Calculated properties

CaLa2MgO in P4/mmm; r2SCAN+rVV10; energy above hull 82 meV/atom; cohesive energy 4.35 eV/atom; states at Fermi level 0.78 per eV per atom; unenhanced Sommerfeld coefficient 9.15 mJ/(mol K²); density 4.61 g/cm³
MgPd3Au2 in Cmmm; DFT-r2SCAN; energy above hull 44 meV/atom; cohesive energy 3.85 eV/atom; states at Fermi level 0.25 per eV per atom; unenhanced Sommerfeld coefficient 3.54 mJ/(mol K²); density 12.78 g/cm³; formation energy with spin-orbit coupling -0.373 eV/atom
EuPdTeO6 in P312; DFT-r2SCAN; energy above hull 0.0 meV/atom; cohesive energy 4.41 eV/atom; states at Fermi level 0.44 per eV per atom; unenhanced Sommerfeld coefficient 9.36 mJ/(mol K²); density 6.58 g/cm³; formation energy with spin-orbit coupling -1.564 eV/atom
YZr2Co9 in R-3m; DFT-r2SCAN; energy above hull 35 meV/atom; cohesive energy 4.99 eV/atom; states at Fermi level 1.07 per eV per atom; unenhanced Sommerfeld coefficient 30.4 mJ/(mol K²); density 8.07 g/cm³
K3Np2HfS6 in C2/m; r2SCAN+rVV10; energy above hull 29 meV/atom; cohesive energy 4.99 eV/atom; states at Fermi level 0.34 per eV per atom; unenhanced Sommerfeld coefficient 9.6 mJ/(mol K²); density 5.34 g/cm³; formation energy with spin-orbit coupling -1.813 eV/atom
CoAu3Sn6 in P21/c; DFT-r2SCAN; energy above hull 66 meV/atom; cohesive energy 3.48 eV/atom; states at Fermi level 0.41 per eV per atom; unenhanced Sommerfeld coefficient 9.6 mJ/(mol K²); density 10.11 g/cm³; formation energy with spin-orbit coupling -0.025 eV/atom
HfWAl6 in P4/mmm; DFT-r2SCAN; energy above hull 22 meV/atom; cohesive energy 4.78 eV/atom; states at Fermi level 0.32 per eV per atom; unenhanced Sommerfeld coefficient 6.00 mJ/(mol K²); density 6.89 g/cm³; formation energy with spin-orbit coupling -0.289 eV/atom
LaNi2GeN in Cmcm; DFT-r2SCAN; energy above hull 45 meV/atom; cohesive energy 5.13 eV/atom; states at Fermi level 0.49 per eV per atom; unenhanced Sommerfeld coefficient 5.75 mJ/(mol K²); density 7.80 g/cm³
WMoTeS3 in P3m1; r2SCAN+rVV10; energy above hull 65 meV/atom; cohesive energy 5.07 eV/atom; states at Fermi level 0.06 per eV per atom; unenhanced Sommerfeld coefficient 0.78 mJ/(mol K²); density 7.06 g/cm³; formation energy with spin-orbit coupling -0.703 eV/atom
TaVMo3 in Cmcm; DFT-r2SCAN; energy above hull 50 meV/atom; cohesive energy 6.02 eV/atom; states at Fermi level 0.53 per eV per atom; unenhanced Sommerfeld coefficient 6.25 mJ/(mol K²); density 11.11 g/cm³; formation energy with spin-orbit coupling -0.120 eV/atom
CuCo3Sn2S8 in Imm2; DFT-r2SCAN; energy above hull 38 meV/atom; cohesive energy 3.92 eV/atom; states at Fermi level 0.12 per eV per atom; unenhanced Sommerfeld coefficient 3.9 mJ/(mol K²); density 4.89 g/cm³; formation energy with spin-orbit coupling -0.472 eV/atom
Ir2In5 in C2/c; DFT-r2SCAN; energy above hull 11 meV/atom; cohesive energy 4.01 eV/atom; states at Fermi level 0.29 per eV per atom; unenhanced Sommerfeld coefficient 4.76 mJ/(mol K²); density 11.01 g/cm³; formation energy with spin-orbit coupling -0.251 eV/atom
HfZr3Sn2 in P-4m2; DFT-r2SCAN; energy above hull 61 meV/atom; cohesive energy 5.48 eV/atom; states at Fermi level 0.66 per eV per atom; unenhanced Sommerfeld coefficient 9.36 mJ/(mol K²); density 8.34 g/cm³; formation energy with spin-orbit coupling -0.488 eV/atom
La2Cu7Ga3 in P2/m; DFT-r2SCAN; energy above hull 15 meV/atom; cohesive energy 3.97 eV/atom; states at Fermi level 0.43 per eV per atom; unenhanced Sommerfeld coefficient 12.1 mJ/(mol K²); density 7.88 g/cm³
Ba4SnP in P4/mmm; DFT-r2SCAN; energy above hull 32 meV/atom; cohesive energy 3.34 eV/atom; states at Fermi level 0.27 per eV per atom; unenhanced Sommerfeld coefficient 3.84 mJ/(mol K²); density 4.48 g/cm³; formation energy with spin-orbit coupling -0.873 eV/atom
full-Heusler ScPt2Sn; DFT-r2SCAN; energy above hull 97 meV/atom; cohesive energy 5.59 eV/atom; states at Fermi level 0.47 per eV per atom; unenhanced Sommerfeld coefficient 4.40 mJ/(mol K²); density 12.98 g/cm³; formation energy with spin-orbit coupling -0.888 eV/atom